Calculated properties

## A15 IrV3 (#223)
DFT-r2SCAN results
gravimetric heat capacity (T = 300 K): 0.270 J g⁻¹ K⁻¹
electronic heat capacity: 1.6 J/(mol K)

## magnesium platinum silicide (MgPtSi) (#62)
DFT-r2SCAN results
gravimetric heat capacity (T = 300 K): 0.285 J g⁻¹ K⁻¹
electronic heat capacity: 0.6 J/(mol K)

## V2Co21B6 (Fm-3m)
DFT-r2SCAN results
gravimetric heat capacity (T = 300 K): 0.452 J g⁻¹ K⁻¹
electronic heat capacity: 17 J/(mol K)

## rhombohedral perovskite LaNiO3
r2SCAN+U results
gravimetric heat capacity (T = 300 K): 0.431 J g⁻¹ K⁻¹
electronic heat capacity: 0.5 J/(mol K)